Computed values

| compound | space group | system | functional | remark | result |
|---|---|---|---|---|---|
| rhombohedral CsBe2UF8 | R32, rhombohedral | - | HSE06 hybrid DFT | - | sizes of the largest moments within atomic spheres (U) 2.48 μB |
| trigonal KMo(SO4)2 | P-3, trigonal | - | r2SCAN+U | - | electrons per atom (filled shells, O 2p) 4.9; band centre from the valence band top (filled shells, O 2p) -4.06 eV |
| AgRhF6 | P-1 | - | r2SCAN meta-GGA | - | other spins edge below the valence band top 0.33 eV; other spins edge above the conduction band bottom 2.14 eV |
| rhombohedral Cs2CuU3O12 | R-3m, rhombohedral | - | HSE06 hybrid DFT | - | calculated gap of one spin 3.71 eV |
| Ca2AgGa6 | C2/m | - | r2SCAN meta-GGA | - | elastic constant (C44) 32.7 GPa; elastic constant (C55) 29.5 GPa; elastic constant (C66) 23.8 GPa; elastic constant (C15) 7.8 GPa; elastic constant (C25) 0.4 GPa; elastic constant (C35) -0.7 GPa |
| VNi2Zn | P4/mmm | - | GGA-PBEsol | - | elastic Debye temperature 469.5 K |
| triclinic SrCeAg2Br8 | P-1, triclinic | - | r2SCAN+rVV10 | - | nearest neighbours (Ag–Br) 2.59 Å; nearest neighbours (Ce–Br) 2.76 Å; nearest neighbours (Sr–Br) 3.00 Å |
| CaPtSi | P21/c | neutral Pt vacancy, Pt-rich | r2SCAN meta-GGA | - | unrelaxed formation energy 3.09 eV; change of net moment 0.0 μB |
| trigonal Ca3Fe3SbSi2O14 | P321, trigonal | - | HSE06 hybrid DFT | - | electronic permittivity 3.38; refractive index 1.84; birefringence 0.044; reflectance below the gap 0.087; electronic polarisability 30.6 Å³ per formula unit |
| YCuZn11 | C2/m | - | r2SCAN meta-GGA | - | unscreened plasma energy of free electrons 5.80 eV; least unscreened plasma energy over polarisations 5.15 eV; lowest plasmon 12.39 eV; plasmonic quality −ε1/ε2 at 633 nm 0.16; sunlight absorbed by an opaque piece 31 %; daylight through a 10 nm film 16 % |
| tetragonal Ti2Ir | I4/mmm, tetragonal | - | r2SCAN meta-GGA | - | interband ε2 (0.5 eV) 33; interband ε2 (0.75 eV) 41; interband ε2 (1 eV) 36; interband ε2 (1.25 eV) 35; interband ε2 (1.5 eV) 30; interband ε2 (2 eV) 33 |
| rhombohedral Ba2Ta15O32 | R-3, rhombohedral | - | r2SCAN meta-GGA | - | resistivity times mean free path along worst axis 120 ×10⁻¹⁶ Ω m² |
| γ-molybdenum monocarbide | P-6m2, hexagonal | - | r2SCAN+rVV10, from the optical spectrum | - | plasma energy of the free electrons 4.19 eV |
| tetragonal SrEuI2F2 | P4mm, tetragonal | - | r2SCAN+rVV10 | - | exfoliation energy 15.6 meV/Å²; exfoliation energy 46 meV/atom; layer step in vacuum level 0.03 eV |
| monoclinic AgZn5Al4 | C2/m, monoclinic | - | r2SCAN meta-GGA | - | mean Bader charge (Ag) -0.89 e; mean Bader charge (Zn) -0.32 e; mean Bader charge (Al) 0.63 e |
| AgCuCdSiS4 | I-4 | N on S's site | HSE06 hybrid DFT | further charges may be stable | transition level above valence band (0/-1) 0.69 eV; transition level below conduction band (0/-1) 1.43 eV |
| orthorhombic Re4Tc5Ge | Amm2, orthorhombic | - | r2SCAN meta-GGA | - | net magnetic moment 0.00 μB/atom |
| cubic Rh7Co | Fm-3m, cubic | - | HISS | not the ground state | net magnetic moment 0.43 μB/atom |
| LuRe2 | P63/mmc | - | r2SCAN meta-GGA | - | percent change of axes for 1 percent of volume (a) 0.33; percent change of axes for 1 percent of volume (c) 0.34 |
| Pd8AuAl2 | C2/m | - | r2SCAN meta-GGA | - | resistivity times mean free path along worst axis 15.6 ×10⁻¹⁶ Ω m² |
| monoclinic Nb2PdSe2S4 | C2/m, monoclinic | - | r2SCAN+rVV10 | - | elastic constant (C46) -2.6 GPa |
| orthorhombic MgZr2O5 | Cmcm, orthorhombic | - | r2SCAN, quasi-harmonic to first order | - | mean linear thermal expansion at 300 K by r2SCAN 5.9 10⁻⁶/K; mean linear thermal expansion from 300 to 1000 K by r2SCAN 7.3 10⁻⁶/K; mean Grüneisen parameter at 300 K by r2SCAN 1.14; thermal pressure coefficient at 300 K by r2SCAN 2.66 MPa/K; thermal expansion along a at 300 K by r2SCAN 4.4 10⁻⁶/K; thermal expansion along b at 300 K by r2SCAN 4.9 10⁻⁶/K |
| Ag(PF6)2 | P-1 | - | r2SCAN+rVV10 | - | bulk modulus 24 GPa |
| Cu3Au-type VPt3 | - | +3% uniaxial strain parallel to [001] | r2SCAN meta-GGA | - | lowest optical phonon at the zone centre (negative if imaginary) 98.87 cm⁻¹ |
| monoclinic AgIn | C2/m, monoclinic | - | r2SCAN meta-GGA | - | resistivity times mean free path along worst axis 12.6 ×10⁻¹⁶ Ω m² |
| wolframite-type gallium tantalate | - | for T = 300 K | r2SCAN meta-GGA | - | cubic forces at classical thermal displacements percent of harmonic 13; four phonon percent of heat carrying phonons scattering 4; tunnelling percent of conductivity 5 |
| trigonal aluminum | P31m, trigonal | neutral single vacancy (site 1 of 4), 54-atom supercell, referenced to the pure elements | EAM (force field) | - | formation energy 0.67 eV |
| cubic Hf3NbN | Pm-3m, cubic | - | GGA-PBEsol | - | volume 17.1 Å³/atom |
| monoclinic Sr2Zr3O8 | C2/m, monoclinic | N substitutional on O, Wyck. 4i, x/a = 0.1, y/b = 0, z/c = 0.41 | r2SCAN with HSE06 band edges | further charges may be stable | zero phonon line (electron capture at charge 0) 3.45 eV; relaxation energy (electron capture at charge 0) 1.28 eV; mean phonon energy (electron capture at charge 0) 56 meV; lower bound on the Huang Rhys factor (electron capture at charge 0) 23.1; emission peak if radiative (electron capture at charge 0) 2.17 eV |
| tetragonal Zr2RuZn | P4/mmm, tetragonal | - | AM05 | - | formation energy -0.43 eV/atom |
| monoclinic C16H12O3 | P2_1, monoclinic | - | r2SCAN+SOC | - | valence spin splitting 0.00 meV; conduction spin splitting 0.00 meV |
| ScHfGe | P4/nmm | - | r2SCAN meta-GGA | - | formation energy -0.70 eV/atom |